Computed values

When Co4Mn9O26 (P3c1) is calculated with r2SCAN+U+rVV10, the magnetic moment per formula unit is 29.00 μB.
We ran r2SCANh on Ag7NaRh8S16 (Cm, monoclinic) and found that its magnetic moment per formula unit is 0.00 μB.
We ran r²SCAN on Li2CN2 (I4/mmm) and found that its magnetic moment per formula unit is 0.00 μB.
When MoCoNi (I4mm) is calculated with GGA-PBE (remark: another spin order may be lower), the magnetic moment per formula unit is 1.18 μB.
When CuAu3Ga4Te8 (P-4) is calculated with r2SCAN+rVV10, the magnetic moment per formula unit is 0.00 μB.
We ran r²SCAN on Au3Pd2 (P-3m1, trigonal) and found that its magnetic moment per formula unit is 0.00 μB.
When Br4Cl2Tl2W (C2/m, monoclinic) is calculated with r2SCAN+U+rVV10, the magnetic moment per formula unit is 0.00 μB.
We ran r²SCAN on TiFe3O6 (R3) and found that its magnetic moment per formula unit is 4.01 μB.
When CaAl2S4 (I-4) is calculated with HSEsol, the magnetic moment per formula unit is 0.00 μB.
We ran r2SCAN+rVV10 on Hg3Se4Tl2 (P2/c, monoclinic) and found that its magnetic moment per formula unit is 0.00 μB.
When CuGe2O5 (P-1, triclinic) is calculated with r²SCAN (remark: another spin order may be lower), the magnetic moment per formula unit is 1.00 μB.
When Ca3Mn3O24Sr5Ti5 (P1, triclinic) is calculated with r2SCAN+U, the magnetic moment per formula unit is 3.00 μB.
When CsTe5TiU (Pmma, orthorhombic) is calculated with r2SCAN+rVV10, the magnetic moment per formula unit is 0.00 μB.
We ran r2SCAN+rVV10 on AgCl5NaRb2 (Cmc21, orthorhombic) and found that its magnetic moment per formula unit is 0.00 μB.
When Ca3GdNP2 (Immm, orthorhombic) is calculated with HSE (remark: another spin order may be lower), the magnetic moment per formula unit is 7.0 μB.
We ran r²SCAN on LaO9V3 (P21/m, monoclinic) and found that its magnetic moment per formula unit is 0.00 μB.